Calculated properties

We ran r2SCAN on LaFeGe₂O₇ (C2) and found that its modulus of elasticity in shear is 38 GPa and its Young's modulus is 100 GPa.

When HfZrVS₆ (Cm) (FM) is calculated with LDA, the net magnetization is 0.1 μ_B/atom.

We ran HSE06 on the (110) surface of GdAlO3 (Imma) (ending in half a plane of GdO over O, from the bulk band edges) and found that its surface electron affinity is 1.4 eV.

When RhAl2 (Fd-3m) is calculated with r2SCAN, the optical absorption per unit volume of a small spherical particle in water between 400 and 700 nm is 15 μm²/μm³ and the optical absorption per unit volume of a small spherical particle in water between 700 and 1350 nm is 5.6 μm²/μm³.

When La₁₂Fe₆Bi (Im3̄) is calculated with r2SCAN, the average Bader volume of La is 29.5 Å^3, the average Bader volume of Fe is 24.7 Å^3 and the average Bader volume of Bi is 50.0 Å^3.

When beta-HfB₂O₅ is calculated with PBEsol, at 300 K with vibrations, on the crystal relaxed again in that, the mean atomic volume is 9 Å^3/atom.

When InGa₃Se₄ (P6₃mc) (evaluated at temperature T = 300 K) is calculated with r2SCAN+rVV10, the κ_L,a is 16 W/m·K, the b-axis lattice thermal conductivity is 16 W/m·K and the c-axis lattice thermal conductivity is 0.69 W/m·K.

When TaOBr₂Cl (C2/m) is calculated with r2SCAN+rVV10, the mean atoms-in-molecules (AIM) charge on Ta is 2.66 e, the mean atoms-in-molecules (AIM) charge on O is -1.18 e, the mean atoms-in-molecules (AIM) charge on Br is -0.48 e and the mean atoms-in-molecules (AIM) charge on Cl is -0.51 e.

When Sn₄Bi₂P (R3̄m) is calculated with r2SCAN+rVV10, the N_5s(E_F) of Sn in states/(eV·Sn atom) is 0.092, the N_5p(E_F) of Sn in states/(eV·Sn atom) is 0.21, the N_6s(E_F) of Bi in states/(eV·Bi atom) is 0.016, the N_6p(E_F) of Bi in states/(eV·Bi atom) is 0.45 and the N_3p(E_F) of P in states/(eV·P atom) is 0.28.

We ran r2SCAN on Dy₂OS₂ (P2₁/c) and found that its largest ω_LO among the polar modes is 501 cm^-1.

When Hf₂PdSb (P2₁/m) is calculated with r2SCAN, the product of resistivity and electron mean free path along the least favourable axis is 36.3 ×10⁻¹⁶ Ω m².

We ran r2SCAN on CaLa₂Zn (P4/mmm) ((100) plane strained biaxially by +0.8%) and found that its density of states N(E) averaged over approximately E_F ± 0.2 eV is 1.085 states/eV per atom, its mean Fermi speed is 2.564 10⁵ m/s, its strain energy is 0.565 meV per atom and its average in-plane stress (tensile positive) is 0.315 GPa.

When Cu₃Au₃Zn₈ (P1̄) is calculated with r2SCAN, the mean atomic volume is 15 Å^3/atom.

When C₁₆H₁₂N₂O₅Pb (021) (C2/c) (outermost layer H (out of PbOH₂), subsurface H (out of CH), CH (out of C₂H₄), C (out of C₂O), half a plane of C, CH, H, CO (out of C₂O), CH₃ (out of C₂H₄), C, CH, C (out of CH), C₂N, PbOH (out of PbOH₂) and N) is calculated with r2SCAN+rVV10, the surface energy γ is 0.2 J/m^2.

We ran r2SCAN on Y₃Ga₅ZrO₁₄ (P321) and found that its ordinary refractive index is 1.930 and its refractive index for light polarized along the c axis is 1.990.

When Ca₂AgBiS₄ (Fmm2) is calculated with r2SCAN, the P_s is 19.5 μC cm⁻², the upper bound on the polarization switching barrier is 4.7 meV per atom, the polar well depth ΔE per atom (upper bound) is 4.7 meV per atom, the upper bound on the ideal switching field is 2.7 MV/cm and the nonpolar reference energy per atom above the polar state is 4.7 meV per atom.